First-principles data

Formula, Symmetry, Method, Result
barium hafnium zirconium phosphide Ba3Hf2ZrP6, No. 12, GGA-PBEsol, volume of the conventional unit cell (Z = 2) 567.2 Å³
In3Ga4AlSe8, P3m1, PBE+D3(BJ), volume of the conventional unit cell 419.1 Å³; number of formula units Z 1